Calculated properties

DFT-PBEsol predicts that MgCdAg2 (space group Fm-3m) has a volume of the unit cell of 285.7 Å³ and a number of formula units Z of 4.
DFT-r2SCAN gives KBiGe$_{2}$O$_{6}$ (space group I$\bar{4}$2m, tetragonal) a volume of the unit cell of 218.0 Å³ and a number of atoms in the cell of 20.
DFT-PBE predicts that beta-RuTa has a volume of the unit cell of 31.97 Å³ and a number of atoms in the cell of 2.
DFT-r2SCAN predicts that Y$_{2}$Pt$_{4}$PbGa (space group P$\bar{3}$m1, trigonal) has a volume of the unit cell of 159.9 Å³ and a number of atoms in the cell of 8.